{"formula": "intermetallic Ca3Pd6In2", "sg": "Im-3m, #229", "xc": "DFT (r2SCAN)", "bare intraband plasma frequency ħω_p [eV]": 3.35, "ħω of the lowest plasmon [eV]": 6.35, "−ε1/ε2 at 633 nm": 0.31, "solar absorptance of an opaque sample [%]": 41, "luminous transmittance of a 10 nm thick film [%]": 33, "avg. Im ε_inter for λ from 800 to 2500 nm": 30}
{"formula": "Mg6PdCu", "sg": "I4/mmm", "xc": "DFT (r2SCAN)", "interband imaginary permittivity ε″ at 3 eV": 4.9, "interband imaginary permittivity ε″ at 5 eV": 2.1}
{"formula": "MgHgSn2As4", "sg": "I-4", "xc": "DFT (r2SCAN)", "r2SCAN band gap without spin-orbit coupling [eV]": 0.18}
{"formula": "AgSn2Se3", "sg": "Immm", "case": "-2% biaxial strain in the (001) plane", "xc": "DFT (r2SCAN)", "density of states within about 0.2 eV of the Fermi energy [states/eV per atom]": 0.319, "strain energy per atom [meV per atom]": 6.106, "half-trace of the in-plane stress tensor (compression negative) [GPa]": -2.030}
{"formula": "Ti15VO24 (titanium vanadium oxide)", "sg": "P1, #1", "xc": "r2SCAN+U shifted to the HSE06 gap", "refractive index at 589 nm for light polarized at 30° to b": 2.90, "589 nm refractive index along an indicatrix axis inclined at 46° to a": 3.16, "refractive index at 589 nm at 35° to the c axis": 3.50}
{"formula": "Nb2VS4 (niobium vanadium sulfide)", "sg": "C2/m, #12", "xc": "DFT (r2SCAN)", "Drude plasma energy ħΩ_p [eV]": 1.63, "√⟨v_F²⟩ [×10⁵ m/s]": 2.59, "ρλ [×10⁻¹⁶ Ω m²]": 53.6, "minimum plasma frequency [eV]": 0.90, "largest principal plasma frequency [eV]": 2.23, "resistivity–mean free path product along the best axis [×10⁻¹⁶ Ω m²]": 32.2}
{"formula": "intermetallic Zr6PdSn", "sg": "P3, #143", "xc": "hybrid DFT (HSE06)", "average volume per atom [Å³/atom]": 21.3}
{"formula": "intermetallic Ba2Ag3Zn", "sg": "Fmmm, #69", "xc": "DFT (r2SCAN)", "Drude plasma energy ħΩ_p [eV]": 3.78, "√⟨v_F²⟩ [×10⁵ m/s]": 4.88, "ρλ [×10⁻¹⁶ Ω m²]": 19.0, "minimum plasma frequency [eV]": 2.93, "largest principal plasma frequency [eV]": 4.36, "resistivity–mean free path product along the best axis [×10⁻¹⁶ Ω m²]": 15.0}
{"formula": "intermetallic Zr6GaBi2", "sg": "P-62m, #189", "xc": "DFT (r2SCAN)", "bare intraband plasma frequency ħω_p [eV]": 1.85, "minimum unscreened plasma energy over polarizations [eV]": 1.31, "ħω of the lowest plasmon [eV]": 16.34, "−ε1/ε2 at 633 nm": 0.07, "solar absorptance of an opaque sample [%]": 47, "luminous transmittance of a 10 nm thick film [%]": 31}
{"formula": "SiGeO4", "sg": "I-4, #82", "xc": "DFT (r2SCAN)", "arithmetic mean of the Voigt and Reuss shear moduli [GPa]": 25.79, "VRH-averaged elastic modulus E [GPa]": 59.20, "c11 [GPa]": 70.73, "c12 [GPa]": -17.79, "c13 [GPa]": 22.42}
{"formula": "Au3ScO6 (gold scandium oxide)", "sg": "P-1, #2", "case": "Cl_O, Wyckoff site 2i, x = 0.24, y = 0.69, z = 0.15", "xc": "r2SCAN with HSE06 band edges", "free-to-bound emission linewidth at 300 K (hole capture in charge state 0) [eV]": 0.36}
{"formula": "SrBiO2Br", "sg": "Cmcm, #63", "xc": "DFT (r2SCAN)", "principal EFG component Vzz at the Br site [×10²¹ V/m²]": -1.00, "ηQ(Br)": 0.00, "Br NQCC (absolute value) [MHz]": 7.48, "highest-frequency Br NQR line [MHz]": 3.74}